Simulation summary

| Crystal | Space group | System | Theory | Result |
|---|---|---|---|---|
| NaTcCl4 | P-1 | - | r2SCAN+rVV10 | in-plane electron effective mass 11 m_e; m*_DOS (electrons) 9.2 m_e; effective density of states at the conduction band edge at 300 K 7e+20 per cm³; energy of the next same-spin conduction band above the lowest conduction band 0.83 eV; hole effective mass 4.6 m_e; intralayer hole effective mass 4.6 m_e |
| GeTaTe6 | C2/m | - | r2SCAN+rVV10 | sliding barrier ΔE_slide 5.62 meV/Å²; interlayer slip barrier (harder-to-shear interface if there are two) 5.62 meV/Å² |
| Ni2LiP2 | I4/mmm, tetragonal | - | r2SCAN | electron-phonon coupling parameter λep 0.38; partial λ of the lowest three phonon branches relative to λ_tot 44 %; superconducting critical temperature Tc 0.22 K; superconducting critical temperature Tc (anisotropic calculation) 0.32 K; Tc^McMillan 0.26 K; Allen–Dynes Tc 0.26 K |
| CsNbO3 | P21/c | - | HSE06 | calculated direct gap Eg^dir 5.10 eV; calculated band gap including spin-orbit coupling 5.05 eV |
| Mn3Cr2Ti(PO4)6 | P1 | - | r2SCAN+U | effective mass of electrons 1.90 m_e |
| V2SnTe4 | C2/m, monoclinic | - | PET-OMat-S (machine-learned potential) | Hill shear modulus 22.50 GPa; VRH Young's modulus 55.14 GPa; Poisson's ratio (Voigt–Reuss–Hill average) 0.226; longitudinal wave speed cL in a polycrystal 3.104 km/s; isotropic aggregate VS 1.848 km/s; θD from elastic constants 204.8 K |
| CuVP2S6 | P1 | - | r2SCAN+rVV10 | intralayer hole effective mass 2.6 m_e; valence band DOS mass 2.7 m_e; valence band effective density of states Nv at 300 K 1.1e+20 per cm³; E(VB) − E(VB−1) in the spin channel of the valence-band maximum 0.18 eV; energy separation between the spin-up and spin-down valence-band maxima 0.46 eV |
| Y3InN | Pm-3m | - | r2SCAN | Vzz(Y) -15.3 ×10²¹ V/m²; (Vxx − Vyy)/Vzz at the Y site 0.00; Vzz(In) 0.00 ×10²¹ V/m²; Vzz(N) 0.00 ×10²¹ V/m² |
| CaSnSe2 | R-3m | - | r2SCAN+rVV10 | magnetic moment 0.00 Bohr magnetons per atom |
| LaSi2NbO8 | I-4m2, tetragonal | - | PET-OMat-S (machine-learned potential) | min. optical phonon freq. at Γ (imag. as negative) 101.9 cm⁻¹; lattice thermal conductivity at 300 K, averaged over x, y and z 3.543 W/m·K; κL (⊥ c, 300 K) 3.024 W/m·K; lattice contribution to the c-axis thermal conductivity at 300 K 4.582 W/m·K; mean κ_lat of the monoisotopic crystal at T = 300 K 3.549 W/m·K |
| ordered ferroelectric ZrHfO4 | - | interstitial bromine diffusion, charge state +1 | HSE06 | migration energy barrier along the [0 0 1] direction 1.29 eV |
| PdNiMg2 | Fm-3m, cubic | on the lattice of Mg2NiCu | vdW-DF-C09 | magnetic moment 0.00 Bohr magnetons per atom |